Computed values

rhombohedral MgHgSnGeO6 (R3, rhombohedral) by DFT-PBEsol -> unit-cell volume (hexagonal axes, 30 atoms) 342.5 Å³
Pd2AuCu3 (P4/mmm) by DFT-PBEsol -> unit-cell volume 80.09 Å³, number of formula units Z 1, volume per atom 13.35 Å³